crystal & symmetry & theory & remark & result \\
\hline
yttrium thorium silicide (Y2ThSi4) & Immm, orthorhombic & r²SCAN & - & energy above the hull (EAH) 0.0 meV atom⁻¹; atomization energy per atom 5.49 eV per atom; DOS at EF 0.36 per eV per atom; bare linear specific-heat coefficient γb 6.02 mJ/(mol K²); theoretical density 5.86 g cm⁻³; spin-orbit-corrected formation energy per atom -0.800 eV per atom \\
barium lanthanum phosphide (BaLa5P6) & C2/m, monoclinic & r²SCAN+rVV10 & - & energy above the hull (EAH) 86 meV atom⁻¹; atomization energy per atom 5.36 eV per atom; DOS at EF 0.65 per eV per atom; bare linear specific-heat coefficient γb 18.2 mJ/(mol K²); theoretical density 4.91 g cm⁻³ \\
manganese indium carbide (Mn3InC) & Pm-3m, cubic & r²SCAN & - & energy above the hull (EAH) 0.0 meV atom⁻¹; atomization energy per atom 4.05 eV per atom; DOS at EF 0.47 per eV per atom; bare linear specific-heat coefficient γb 5.50 mJ/(mol K²); theoretical density 7.10 g cm⁻³ \\
Am2TiVO6 & C2/m & r²SCAN+U & - & energy above the hull (EAH) 0.0 meV atom⁻¹; DOS at EF 0.61 per eV per atom; bare linear specific-heat coefficient γb 14.4 mJ/(mol K²); theoretical density 9.52 g cm⁻³; spin-orbit-corrected formation energy per atom -3.172 eV per atom \\
ZrTa2P & Cmcm & r²SCAN & - & energy above the hull (EAH) 33 meV atom⁻¹; atomization energy per atom 7.07 eV per atom; DOS at EF 0.41 per eV per atom; bare linear specific-heat coefficient γb 3.84 mJ/(mol K²); theoretical density 11.51 g cm⁻³; spin-orbit-corrected formation energy per atom -0.822 eV per atom \\
Sc2Zn3Sn intermetallic & Fmmm, orthorhombic & r²SCAN & - & energy above the hull (EAH) 12 meV atom⁻¹; atomization energy per atom 3.08 eV per atom; DOS at EF 0.53 per eV per atom; bare linear specific-heat coefficient γb 7.44 mJ/(mol K²); theoretical density 6.05 g cm⁻³; spin-orbit-corrected formation energy per atom -0.461 eV per atom \\
Ba2Mg2Zn15 intermetallic & R-3m, rhombohedral & r²SCAN & - & energy above the hull (EAH) 68 meV atom⁻¹; atomization energy per atom 1.72 eV per atom; DOS at EF 0.39 per eV per atom; bare linear specific-heat coefficient γb 17.5 mJ/(mol K²); theoretical density 6.28 g cm⁻³ \\
TaNi6Ga intermetallic & P-6m2, hexagonal & r²SCAN & - & energy above the hull (EAH) 79 meV atom⁻¹; atomization energy per atom 5.10 eV per atom; DOS at EF 0.42 per eV per atom; bare linear specific-heat coefficient γb 8.00 mJ/(mol K²); theoretical density 10.85 g cm⁻³; spin-orbit-corrected formation energy per atom -0.266 eV per atom \\
scandium iridium zinc silicide (Sc2Ir3ZnSi4) & P-4m2, tetragonal & r²SCAN & - & energy above the hull (EAH) 88 meV atom⁻¹; atomization energy per atom 5.80 eV per atom; DOS at EF 0.50 per eV per atom; bare linear specific-heat coefficient γb 11.8 mJ/(mol K²); theoretical density 8.87 g cm⁻³; spin-orbit-corrected formation energy per atom -0.840 eV per atom \\
TiMoGa intermetallic & I4/mmm, tetragonal & r²SCAN & - & energy above the hull (EAH) 79 meV atom⁻¹; atomization energy per atom 4.70 eV per atom; DOS at EF 0.52 per eV per atom; bare linear specific-heat coefficient γb 3.66 mJ/(mol K²); theoretical density 7.35 g cm⁻³ \\
W4Al17 & C2/c & r²SCAN & - & energy above the hull (EAH) 8 meV atom⁻¹; atomization energy per atom 4.60 eV per atom; DOS at EF 0.23 per eV per atom; bare linear specific-heat coefficient γb 11.6 mJ/(mol K²); theoretical density 6.22 g cm⁻³; spin-orbit-corrected formation energy per atom -0.165 eV per atom \\
ordered AuIn0.5Ga1.5 & P-1, triclinic & r²SCAN & - & energy above the hull (EAH) 101 meV atom⁻¹; atomization energy per atom 3.11 eV per atom; DOS at EF 0.32 per eV per atom; bare linear specific-heat coefficient γb 2.25 mJ/(mol K²); theoretical density 10.24 g cm⁻³; spin-orbit-corrected formation energy per atom -0.160 eV per atom \\
La3Hf intermetallic & I4/mmm, tetragonal & r²SCAN & - & energy above the hull (EAH) 212 meV atom⁻¹; atomization energy per atom 4.33 eV per atom; DOS at EF 1.21 per eV per atom; bare linear specific-heat coefficient γb 11.44 mJ/(mol K²); theoretical density 7.78 g cm⁻³; spin-orbit-corrected formation energy per atom 0.214 eV per atom \\
Sc3Mg intermetallic & Immm, orthorhombic & r²SCAN & - & energy above the hull (EAH) 43 meV atom⁻¹; atomization energy per atom 3.43 eV per atom; DOS at EF 0.94 per eV per atom; bare linear specific-heat coefficient γb 8.88 mJ/(mol K²); theoretical density 2.75 g cm⁻³ \\
Ti6IrGa5 intermetallic & Immm, orthorhombic & r²SCAN & - & energy above the hull (EAH) 15 meV atom⁻¹; atomization energy per atom 4.71 eV per atom; DOS at EF 0.65 per eV per atom; bare linear specific-heat coefficient γb 18.5 mJ/(mol K²); theoretical density 7.49 g cm⁻³; spin-orbit-corrected formation energy per atom -0.591 eV per atom \\
NiCu2Ga8 & C2/m & r²SCAN & - & energy above the hull (EAH) 112 meV atom⁻¹; atomization energy per atom 3.24 eV per atom; DOS at EF 0.35 per eV per atom; bare linear specific-heat coefficient γb 9.0 mJ/(mol K²); theoretical density 7.24 g cm⁻³ \\
LaRh2Sn2 intermetallic & P4/nmm, tetragonal & r²SCAN & - & energy above the hull (EAH) 0.0 meV atom⁻¹; atomization energy per atom 5.08 eV per atom; DOS at EF 0.63 per eV per atom; bare linear specific-heat coefficient γb 7.40 mJ/(mol K²); theoretical density 8.86 g cm⁻³; spin-orbit-corrected formation energy per atom -0.812 eV per atom \\
Ba6AuZn5 intermetallic & Cmmm, orthorhombic & r²SCAN & - & energy above the hull (EAH) 40 meV atom⁻¹; atomization energy per atom 2.17 eV per atom; DOS at EF 0.81 per eV per atom; bare linear specific-heat coefficient γb 22.9 mJ/(mol K²); theoretical density 5.57 g cm⁻³; spin-orbit-corrected formation energy per atom -0.252 eV per atom \\
scandium silicide (Sc2Si) & P4/nmm, tetragonal & r²SCAN & - & energy above the hull (EAH) 67 meV atom⁻¹; atomization energy per atom 4.89 eV per atom; DOS at EF 0.65 per eV per atom; bare linear specific-heat coefficient γb 4.62 mJ/(mol K²); theoretical density 3.22 g cm⁻³ \\
Pd2Au3Sn2 & C2/m & r²SCAN & - & energy above the hull (EAH) 103 meV atom⁻¹; atomization energy per atom 3.75 eV per atom; DOS at EF 0.31 per eV per atom; bare linear specific-heat coefficient γb 5.11 mJ/(mol K²); theoretical density 13.54 g cm⁻³; spin-orbit-corrected formation energy per atom -0.181 eV per atom \\
Mn6FeIr intermetallic & P4/mmm, tetragonal & r²SCAN & - & energy above the hull (EAH) 23 meV atom⁻¹; atomization energy per atom 4.05 eV per atom; DOS at EF 0.41 per eV per atom; bare linear specific-heat coefficient γb 7.76 mJ/(mol K²); theoretical density 8.79 g cm⁻³; spin-orbit-corrected formation energy per atom -0.156 eV per atom \\
MnPd2Cu2Au intermetallic & Pmc2_1, orthorhombic & r²SCAN & - & energy above the hull (EAH) 51 meV atom⁻¹; atomization energy per atom 4.01 eV per atom; DOS at EF 0.28 per eV per atom; bare linear specific-heat coefficient γb 3.90 mJ/(mol K²); theoretical density 11.52 g cm⁻³; spin-orbit-corrected formation energy per atom -0.239 eV per atom \\
praseodymium rhenium silicide (Pr2Re3Si5) & P4/mnc, tetragonal & r²SCAN & 4f levels left out & energy above the hull (EAH) 3 meV atom⁻¹; DOS at EF 0.37 per eV per atom; bare linear specific-heat coefficient γb 8.8 mJ/(mol K²); theoretical density 9.32 g cm⁻³; spin-orbit-corrected formation energy per atom -0.563 eV per atom \\
Fe3Ir2Pd intermetallic & P4/mmm, tetragonal & r²SCAN & - & energy above the hull (EAH) 2 meV atom⁻¹; atomization energy per atom 5.57 eV per atom; DOS at EF 0.59 per eV per atom; bare linear specific-heat coefficient γb 8.40 mJ/(mol K²); theoretical density 13.5 g cm⁻³; spin-orbit-corrected formation energy per atom -0.178 eV per atom \\
Pd4Zn3In intermetallic & R-3m, rhombohedral & r²SCAN & - & energy above the hull (EAH) 32 meV atom⁻¹; atomization energy per atom 3.46 eV per atom; DOS at EF 0.39 per eV per atom; bare linear specific-heat coefficient γb 7.44 mJ/(mol K²); theoretical density 10.28 g cm⁻³ \\
Ca8Ag2In intermetallic & Cm, monoclinic & r²SCAN & - & energy above the hull (EAH) 45 meV atom⁻¹; atomization energy per atom 2.48 eV per atom; DOS at EF 0.85 per eV per atom; bare linear specific-heat coefficient γb 21.9 mJ/(mol K²); theoretical density 2.99 g cm⁻³ \\
lanthanum gold silicide (La2Au2Si3) & Cmcm, orthorhombic & r²SCAN & - & energy above the hull (EAH) 88 meV atom⁻¹; atomization energy per atom 4.86 eV per atom; DOS at EF 0.24 per eV per atom; bare linear specific-heat coefficient γb 4.06 mJ/(mol K²); theoretical density 8.45 g cm⁻³; spin-orbit-corrected formation energy per atom -0.768 eV per atom \\
Sc6SbS4 & Cmcm, orthorhombic & r²SCAN & - & energy above the hull (EAH) 20 meV atom⁻¹; atomization energy per atom 5.27 eV per atom; DOS at EF 0.65 per eV per atom; bare linear specific-heat coefficient γb 16.9 mJ/(mol K²); theoretical density 4.05 g cm⁻³; spin-orbit-corrected formation energy per atom -1.769 eV per atom \\
Mg3Sn5 intermetallic & P4/mmm, tetragonal & r²SCAN & - & energy above the hull (EAH) 164 meV atom⁻¹; atomization energy per atom 2.66 eV per atom; DOS at EF 0.46 per eV per atom; bare linear specific-heat coefficient γb 8.64 mJ/(mol K²); theoretical density 5.66 g cm⁻³; spin-orbit-corrected formation energy per atom 0.020 eV per atom \\
La2ZnIn intermetallic & P4/mmm, tetragonal & r²SCAN & - & energy above the hull (EAH) 21 meV atom⁻¹; atomization energy per atom 3.42 eV per atom; DOS at EF 0.82 per eV per atom; bare linear specific-heat coefficient γb 7.68 mJ/(mol K²); theoretical density 6.63 g cm⁻³ \\
Mg3Pt3In2 intermetallic & P6_3/mcm, hexagonal & r²SCAN & - & energy above the hull (EAH) 121 meV atom⁻¹; atomization energy per atom 4.00 eV per atom; DOS at EF 0.35 per eV per atom; bare linear specific-heat coefficient γb 6.56 mJ/(mol K²); theoretical density 9.81 g cm⁻³; spin-orbit-corrected formation energy per atom -0.590 eV per atom \\
La2Ir4ZnSn3 intermetallic & P-4m2, tetragonal & r²SCAN & - & energy above the hull (EAH) 30 meV atom⁻¹; atomization energy per atom 5.39 eV per atom; DOS at EF 0.64 per eV per atom; bare linear specific-heat coefficient γb 15.1 mJ/(mol K²); theoretical density 11.49 g cm⁻³; spin-orbit-corrected formation energy per atom -0.619 eV per atom \\